Computed values

| crystal | symmetry | case | method | remark | result |
|---|---|---|---|---|---|
| monoclinic HgGaAlSe2S2 | #5 | - | r²SCAN+SOC | - | valence spin splitting 0.00 meV; valence spin splitting coefficient α 0.25 eV Å; conduction spin splitting 0.00 meV; conduction spin splitting coefficient α 0.21 eV Å |
| monoclinic ordered Ba0.5Ca0.5ZnBiH | #6 | superlattice with a 2 + 2 repeat | r²SCANh | - | calculated band gap 1.2 eV |
| tetragonal MnPd7 | #139 | - | DFT-PBEsol | - | net moment 0.0 μB per atom |
| rhombohedral Ba2Pd2Ga | #166 | - | r²SCAN+rVV10 | - | unscreened plasma energy of free electrons 3.78 eV; least unscreened plasma energy over polarisations 1.88 eV; lowest plasmon 6.91 eV; plasmonic quality −ε1/ε2 at 633 nm 0.32; sunlight absorbed by an opaque piece 45 %; daylight through a 10 nm film 47 % |
| orthorhombic YRu2B2 | #70 | - | DFT-r2SCAN | - | bulk modulus 191 GPa |
| tetragonal AgAuZnSiTe4 | #82 | - | DFT-HSE06 | - | mean electron mass 0.08 electron masses |
| rhombohedral Mg4Cd4O(O2)F12 | #160 | - | r²SCAN+rVV10 | - | net moment 0.0 μB per atom |
| rhombohedral RbBrCl2 | #166 | cell parameters taken from CsBrCl2 | DFT-HSE06 | - | calculated smallest direct gap 4.089 eV |
| orthorhombic Ac2NI2Cl | #72 | - | r²SCAN+rVV10 | - | energy above hull 0.0 meV/atom; cohesive energy 4.94 eV/atom; density 6.90 g/cm³; formation energy with spin-orbit coupling -2.144 eV/atom |
| tetragonal Cu2CrSiSe4 | #121 | - | MS-B86bl | - | density of states within about 0.2 eV of the Fermi level 0.141 states/eV per atom; spin polarisation near the Fermi level 99.99 %; largest spin moment on one atom 3.778 μB |
| tetragonal ZrO2 | #137 | Mg at an interstitial site | r²SCAN with HSE06 band edges | further charges may be stable | emission width at 300 K (hole capture at charge +1) 0.63 eV |
| tetragonal Rb8Co3O8 | #82 | - | DFT-r2SCAN | - | energy of formation -1.2 eV per atom |
| stannite-type Cu2CdGeTe4 | - | (101) surface plane, a half layer of Cd termination above Te | r²SCAN+rVV10 | - | surface energy 0.6 J/m² |
| monoclinic K4Pa3Si4O17 | #12 | - | DFT-HSE06 | - | sizes of the largest moments within atomic spheres (Pa) 0.74 μB |
| Fr2HfH6 | P-3m1 | - | DFT-PBEsol | - | energy of formation -0.1 eV per atom |
| hexagonal CaNb4O11 | #182 | - | DFT-r2SCAN | - | hole mass (in the ab plane) 2.2 m_e; hole mass (along c) 8.1 m_e |
| ScZr4Cu | P4/mmm | (110) surface, 4.5 Å film | r²SCAN+SOC | - | density of states within about 0.2 eV of the Fermi level 1.355 states/eV per atom |
| orthorhombic Ba2SrAl2Si2 | #71 | - | DFT-r2SCAN | - | mean interband ε2 from 800 to 2500 nm 11 |
| monoclinic HfO2 | P21/c | Ba on Hf's site next to Nb on Hf's site | DFT-r2SCAN | - | metastable transition level above valence band (0/-1) 0.72 eV |
| tetragonal LaNiRhGaAs | #129 | - | DFT-r2SCAN | - | permittivity at 633 nm (ε1) -1.0; permittivity at 633 nm (ε2) 16 |
| MnTi2O5 | Cmcm | - | r²SCAN+U | - | nearest neighbours (Ti–O) 1.81 Å; nearest neighbours (Mn–O) 2.04 Å |
| Heusler Fe2CrAl | - | - | r²SCAN+DMFT at 600 K with a fixed double counting, paramagnetic, with an assumed rate for phonons | - | resistivity at 600 K by DMFT 157 μΩ cm |
| monoclinic Ta2Nb4C3 | #8 | neutral Ta vacancy (site 2 of 2), supercell size: 27 atoms, reference: pure elements | DFT-r2SCAN | - | defect formation energy 5.1 eV |
| triclinic Mg5Al6O14 | #2 | temperature: 300 | Boltzmann equation in r²SCAN | - | mean width of the phonons, as a share of their frequency, at 300 K by the Boltzmann equation in r2SCAN 0.94 %; share of the lattice thermal conductivity that is tunnelling between modes at 300 K by the Boltzmann equation in r2SCAN 7.39 % |